Simulation summary

DFT-r2SCAN gives AlCuMg (Imma, #74) a unscreened plasma energy of free electrons of 5.52 eV, a least unscreened plasma energy over polarisations of 5.43 eV, a lowest plasmon of 14.36 eV, a plasmonic quality −ε1/ε2 at 633 nm of 0.59, a sunlight absorbed by an opaque piece of 28 % and a daylight through a 10 nm film of 13 %.

DFT-r2SCAN gives AgRu2Y6 (Immm, #71) a unscreened plasma energy of free electrons of 1.55 eV, a least unscreened plasma energy over polarisations of 1.28 eV, a lowest plasmon of 11.31 eV, a plasmonic quality −ε1/ε2 at 633 nm of 0.06, a sunlight absorbed by an opaque piece of 42 % and a daylight through a 10 nm film of 22 %.

DFT-r2SCAN gives GdO2Y (R-3m, #166) a unscreened plasma energy of free electrons of 2.42 eV, a lowest plasmon of 3.77 eV, a width of clear window above plasmon of 0.00 eV, a plasmonic quality −ε1/ε2 at 633 nm of 0.28, a sunlight absorbed by an opaque piece of 56 % and a daylight through a 10 nm film of 58 %.

DFT-r2SCAN gives CaGe2Zn (P21/m, #11) a unscreened plasma energy of free electrons of 4.90 eV, a least unscreened plasma energy over polarisations of 2.86 eV, a lowest plasmon of 14.16 eV, a sunlight absorbed by an opaque piece of 45 %, a daylight through a 10 nm film of 29 % and a width of hyperbolic range of 0.82 eV.

DFT-r2SCAN predicts that BaNi3Zn2 (P6/mmm) has a unscreened plasma energy of free electrons of 4.44 eV, a least unscreened plasma energy over polarisations of 3.10 eV, a lowest plasmon of 10.25 eV, a plasmonic quality −ε1/ε2 at 633 nm of 0.37, a sunlight absorbed by an opaque piece of 41 % and a daylight through a 10 nm film of 34 %.

DFT-r2SCAN predicts that CSc3Se2 (C2/m, #12) has a unscreened plasma energy of free electrons of 3.33 eV, a least unscreened plasma energy over polarisations of 2.41 eV, a lowest plasmon of 1.24 eV, a width of clear window above plasmon of 0.00 eV, a sunlight absorbed by an opaque piece of 65 % and a daylight through a 10 nm film of 48 %.

DFT-r2SCAN gives Ni2Ga (C2/m) a unscreened plasma energy of free electrons of 4.82 eV, a least unscreened plasma energy over polarisations of 3.30 eV, a lowest plasmon of 17.48 eV, a plasmonic quality −ε1/ε2 at 633 nm of 0.51, a sunlight absorbed by an opaque piece of 37 % and a daylight through a 10 nm film of 29 %.

DFT-r2SCAN gives Sc4Rh2Pt (R-3m) a unscreened plasma energy of free electrons of 4.06 eV, a lowest plasmon of 11.09 eV, a plasmonic quality −ε1/ε2 at 633 nm of 0.12, a sunlight absorbed by an opaque piece of 45 %, a daylight through a 10 nm film of 28 % and a width of hyperbolic range of 0.00 eV.

r2SCAN+rVV10 gives PdSnTe4 (P2/m) a unscreened plasma energy of free electrons of 4.55 eV, a least unscreened plasma energy over polarisations of 4.19 eV, a lowest plasmon of 17.16 eV, a plasmonic quality −ε1/ε2 at 633 nm of 0.91, a sunlight absorbed by an opaque piece of 28 % and a daylight through a 10 nm film of 22 %.

DFT-r2SCAN gives Nb2RhV3 (P63/mmc, #194) a unscreened plasma energy of free electrons of 3.01 eV, a least unscreened plasma energy over polarisations of 2.51 eV, a lowest plasmon of 10.10 eV, a sunlight absorbed by an opaque piece of 37 %, a daylight through a 10 nm film of 13 % and a width of hyperbolic range of 0.00 eV.

DFT-r2SCAN predicts that Au2MgSnSr (I-4m2, #119) has a unscreened plasma energy of free electrons of 4.96 eV, a lowest plasmon of 9.97 eV, a plasmonic quality −ε1/ε2 at 633 nm of 0.39, a sunlight absorbed by an opaque piece of 38 %, a daylight through a 10 nm film of 28 % and a width of hyperbolic range of 0.00 eV.

DFT-r2SCAN predicts that MnPd4Pt4 (I4/mmm, #139) has a unscreened plasma energy of free electrons of 5.59 eV, a least unscreened plasma energy over polarisations of 5.51 eV, a plasmonic quality −ε1/ε2 at 633 nm of 0.56, a sunlight absorbed by an opaque piece of 29 %, a daylight through a 10 nm film of 20 % and a width of hyperbolic range of 0.00 eV.

DFT-r2SCAN gives Y3Ir2Au (P4/mmm) a unscreened plasma energy of free electrons of 4.98 eV, a least unscreened plasma energy over polarisations of 4.86 eV, a lowest plasmon of 12.07 eV, a plasmonic quality −ε1/ε2 at 633 nm of 0.68, a sunlight absorbed by an opaque piece of 38 % and a daylight through a 10 nm film of 47 %.

DFT-r2SCAN predicts that NiRhRu (Imm2, #44) has a unscreened plasma energy of free electrons of 5.72 eV, a least unscreened plasma energy over polarisations of 5.14 eV, a lowest plasmon of 9.26 eV, a plasmonic quality −ε1/ε2 at 633 nm of 0.81, a sunlight absorbed by an opaque piece of 21 % and a daylight through a 10 nm film of 9 %.

DFT-r2SCAN predicts that Co3Mn2Zn (Cmmm, #65) has a unscreened plasma energy of free electrons of 4.56 eV, a least unscreened plasma energy over polarisations of 4.19 eV, a lowest plasmon of 14.99 eV, a sunlight absorbed by an opaque piece of 43 %, a daylight through a 10 nm film of 24 % and a width of hyperbolic range of 0.00 eV.

r2SCAN+rVV10 predicts that Bi12Ir4Sn (Im-3, #204) has a unscreened plasma energy of free electrons of 3.07 eV, a lowest plasmon of 14.38 eV, a sunlight absorbed by an opaque piece of 41 %, a daylight through a 10 nm film of 15 % and a mean interband ε2 from 800 to 2500 nm of 32.